DFT-r2SCAN run on orthorhombic InMg2Pd2 (space group No. 43) finished: density of electronic states at ε_F = 0.35 per eV per atom
DFT-PBEsol run on tetragonal GaN2Y (space group No. 115) finished: Debye temperature derived from elastic moduli = 340.6 K
r2SCAN with HSE06 band edges run on Sr on CdTe(110) (remark: this method failed a lab check: a barrier's change between two contacts on one III–V crystal; this method failed a lab check: a barrier's change between two nitrides or other such compounds on Si or Ge) finished: electron Schottky barrier = -0.20 eV, hole Schottky barrier = 1.45 eV
PET-OMat-S (machine-learned potential) run on VW2AlC2 (space group P63/mmc) (remark: without LO-TO splitting) finished: highest-frequency Γ mode without LO–TO splitting = 708 cm^-1
DFT-r2SCAN run on tetragonal F8KNpRb2 (space group No. 119) finished: VB1–VB2 splitting in the spin channel of the VBM = 0.00 eV, energy offset to the valence-band maximum of the other spin channel = 1.67 eV
DFT-r2SCAN run on monoclinic AgO5PaSi (space group No. 15) finished: [101]-direction electron mass = 17 m0
DFT-r2SCAN run on CoNiSn (space group Cmcm) (remark: doubtful: it includes the strain energy of another functional's geometry) finished: E_form = 0.02 eV/atom
DFT-r2SCAN run on trigonal F6TcTl2 (space group No. 164) finished: V_zz at the F nucleus = 10.3 ×10²¹ V/m², quadrupole asymmetry parameter for fluorine = 0.14